Calculated properties

[r2SCAN with HSE06 band edges] Ga5As3S3 in Pmm2, Mg on Ga's site, site 2g at 0 0.35 0.03 (remark: further charges may be stable): zero-phonon line (ZPL) for electron capture at q = 0 = 1.22 eV, reorganisation energy λ for electron capture by a centre of charge 0 = 0.57 eV, average phonon energy ⟨ħω⟩ for electron trapping at a defect of charge 0 = 30 meV, Huang–Rhys factor (lower bound) for electron capture in the 0 charge state = 19.3, classical barrier height Eb for radiationless electron capture at defect charge 0 = 0.18 eV, photoluminescence peak energy for radiative recombination of a conduction-band electron with the defect in charge state 0 = 0.65 eV
[r2SCAN with HSE06 band edges] Ru1 Se2 in Pa-3, no. 205, F_Se center: ZPL (h⁺ capture at q = 0) = 1.02 eV, Franck-Condon shift dFC for capture of a hole by a center of charge 0 = 0.17 eV, average vibrational quantum for hole capture by a center of charge 0 = 27 meV, lower-bound Huang-Rhys factor for capture of a hole by the defect with charge 0 = 6.3, classical barrier height Eb for nonradiative h⁺ capture at q = 0 = 1.09 eV, vertical emission energy for radiative hole capture by the 0 state = 0.85 eV
[r2SCAN with HSE06 band edges] Be2SeS in I-42d, Be vacancy (remark: further charges may be stable): zero-phonon line (ZPL) for electron capture at q = -1 = 1.92 eV, reorganisation energy λ for electron capture by a centre of charge -1 = 0.32 eV, average phonon energy ⟨ħω⟩ for electron trapping at a defect of charge -1 = 59 meV, Huang–Rhys factor (lower bound) for electron capture in the -1 charge state = 5.4, classical barrier height Eb for radiationless electron capture at defect charge -1 = 2.01 eV, photoluminescence peak energy for radiative recombination of a conduction-band electron with the defect in charge state -1 = 1.60 eV
[r2SCAN+rVV10 with HSE06 band edges] SrCaTeSe in R3m, Li on Sr's site (remark: further charges may be stable): zero-phonon line (ZPL) for electron capture at q = 0 = 2.04 eV